DFT results

Crystal  Symmetry  System  Functional  Remark  Specific surface energy [J m-2]
CsSrAsTe3(111) surface  P21/c  -  r2SCAN+rVV10  -  0.29
BiS2(311) surface  C2/m  terminated by S over S and Bi  r2SCAN+rVV10  -  0.35
Pt2Pd2Ni5(100) surface  C2/m  10.4 Å film  optPBE-vdW  doubtful: it includes the strain energy of another functional's geometry  2.05
VMo4GeB2  I4/mcm  (112) surface  DFT-r2SCAN  -  2.91
Ba5Bi2O2(102) surface  P4/mmm  -  r2SCAN+rVV10  -  0.59
Mn3Co4Al  I4/mmm  (314) surface  DFT-r2SCAN  -  2.56
CuAgGa4(001) surface  P4/mmm  terminated by a half layer of Ag over 2 Ga  DFT-r2SCAN  -  0.85
La5Ge3(10-10) surface  P63/mcm  terminated by Ge over La  DFT-r2SCAN  -  0.96
YFe2O4(01-15) surface  R-3m  terminated by Fe over O, O and Y  DFT-r2SCAN  -  1.09
ordered Cs2Te1.5Se0.5S(10-1) surface  P1  -  r2SCAN+rVV10  -  0.26
filled β-manganese Mo3Co2N(211) surface  -  -  DFT-r2SCAN  -  2.74
TiNbO4(010) surface  Cm  terminated by O over 2 O  DFT-r2SCAN  -  0.75
Co3Al4  R-3m  (0001) surface, 12.8 Å film  DFT-HSE06  doubtful: it includes the strain energy of another functional's geometry  1.83
Sc3MgIn(100) surface  Cmcm  -  DFT-r2SCAN  -  1.19
TlWSbO6(100) surface  Ima2  -  r2SCAN+rVV10  -  1.21
HfTa(010) surface  Cmmm  -  DFT-r2SCAN  -  1.78
NaSnP(10-12) surface  P63mc  -  r2SCAN+rVV10  may be polar  0.79
Co2P(001) surface  P-6  -  DFT-r2SCAN  -  2.01
LiSbTeO6(0001) surface  P-31c  -  DFT-r2SCAN  may be polar  0.84
ZnIn3AsSe4(01-3) surface  P1  -  r2SCAN+rVV10  -  0.63
anti-post-perovskite V3PN(100) surface  -  terminated by V3PN over V3PN  DFT-r2SCAN  -  2.41
SrNd2Os3Si9(310) surface  Cm  -  DFT-r2SCAN  -  1.45
YCo4B(10-12) surface  P6/mmm  -  DFT-r2SCAN  -  2.30
Sr4Pd5As3(10-13) surface  P-6m2  -  DFT-r2SCAN  -  0.93